DFT results

Task: estimate the DFT (r2SCAN) result for Ti4Cr2Ge3C3 in #15.
Answer: energy above the hull (EAH) 52 meV per atom, cohesive energy per atom 5.61 eV per atom, density of states at the Fermi level 0.69 per eV per atom, unenhanced Sommerfeld coefficient γ 19.6 mJ/(mol K²) and density 6.00 g/cm3

Task: estimate the r²SCAN+rVV10 result for C10H16O4S2 in #2.
Answer: entropy of lattice vibrations at 50 K 42 J/(mol K), entropy of lattice vibrations at 100 K 112 J/(mol K), entropy of lattice vibrations at 200 K 227 J/(mol K), entropy of lattice vibrations at 298 K 326 J/(mol K), entropy of lattice vibrations at 600 K 589 J/(mol K) and entropy of lattice vibrations at 1000 K 867 J/(mol K)

Task: estimate the PBEsol+DMFT result for YTiCu2 in #123.
Answer: Sommerfeld constant 18.988 mJ/(mol K²)

Task: estimate the PBEsol+DMFT result for ZrTa2Fe3 in #123 (-1.2% (001) biaxial strain).
Answer: Sommerfeld constant 37.260 mJ/(mol K²)

Task: estimate the PBEsol+DMFT result for NbW2Ir3 in #123.
Answer: Sommerfeld constant 8.334 mJ/(mol K²)

Q: What does PBEsol+DMFT give for CoAgTe4 in P2/m?
A: The Sommerfeld constant is 6.906 mJ/(mol K²).

Task: estimate the DFT (r2SCAN) result for Au3TaSe2Te2 in #35.
Answer: lowest optical phonon frequency at Γ (imaginary shown as negative) 28.88 1/cm, linear CTE α_avg (300 K) 12.63 ppm/°C, Grüneisen constant γ at 300 K 0.879, Cp (300 K) 195.20 J/(mol K) and entropy at 298.15 K 368.96 J/(mol K)

Task: estimate the DFT (r2SCAN) result for Pd8AgTe2 in C2/m.
Answer: energy above the hull (EAH) 13 meV per atom, cohesive energy per atom 3.86 eV per atom, density of states at the Fermi level 0.46 per eV per atom, unenhanced Sommerfeld coefficient γ 11.9 mJ/(mol K²), density 10.86 g/cm3 and formation energy with SOC -0.200 eV per atom

Task: estimate the DFT (r2SCAN) result for CrRh4Ga3 in R-3m.
Answer: energy above the hull (EAH) 0.0 meV per atom, cohesive energy per atom 4.85 eV per atom, density of states at the Fermi level 0.37 per eV per atom, unenhanced Sommerfeld coefficient γ 7.04 mJ/(mol K²) and density 10.26 g/cm3

Task: estimate the PBEsol+DMFT result for a CoNi2B(1 1 0) slab in #63 (5.2-Å-thick slab).
Answer: Sommerfeld constant 39.856 mJ/(mol K²)

Task: estimate the PBEsol+DMFT result for MoCoPt2 in #63.
Answer: Sommerfeld constant 23.592 mJ/(mol K²)

Task: estimate the r²SCAN+U result for SrCoRuO6 in #149.
Answer: Cv (T = 50 K) 27.9 J/(mol K), Cv (T = 100 K) 65.7 J/(mol K), Cv (T = 200 K) 127.8 J/(mol K), Cv (T = 298 K) 165.6 J/(mol K), Cv (T = 600 K) 206.1 J/(mol K) and Cv (T = 1000 K) 217.8 J/(mol K)

Q: What does DFT (r2SCAN) give for Rh2AuAl3 in #123?
A: The energy above the hull (EAH) is 55 meV per atom, the cohesive energy per atom is 5.04 eV per atom, the density of states at the Fermi level is 0.26 per eV per atom, the unenhanced Sommerfeld coefficient γ is 3.72 mJ/(mol K²), the density is 9.46 g/cm3 and the formation energy with SOC is -0.863 eV per atom.

Task: estimate the DFT (r2SCAN) result for YbNi2B2C in #139.
Answer: energy above the hull (EAH) 0.0 meV per atom, cohesive energy per atom 5.73 eV per atom, density of states at the Fermi level 0.45 per eV per atom, unenhanced Sommerfeld coefficient γ 6.42 mJ/(mol K²), density 8.50 g/cm3 and formation energy with SOC -0.522 eV per atom
When YbNi2B2C (I4/mmm) is measured, the Sommerfeld coefficient is 199.8 mJ/(mol K²) (approximate, heavy fermion, before low-temperature upturn, heat capacity).

Q: What does DFT (r2SCAN) give for Nb4CTe5 in #12?
A: The energy above the hull (EAH) is 37 meV per atom, the cohesive energy per atom is 5.01 eV per atom, the density of states at the Fermi level is 0.30 per eV per atom, the unenhanced Sommerfeld coefficient γ is 7.0 mJ/(mol K²), the density is 7.34 g/cm3 and the formation energy with SOC is -0.542 eV per atom.

Q: What does DFT (r2SCAN) give for LaFe5Al7 in #44?
A: The energy above the hull (EAH) is 19 meV per atom, the cohesive energy per atom is 4.33 eV per atom, the density of states at the Fermi level is 0.51 per eV per atom, the unenhanced Sommerfeld coefficient γ is 15.5 mJ/(mol K²) and the density is 5.11 g/cm3.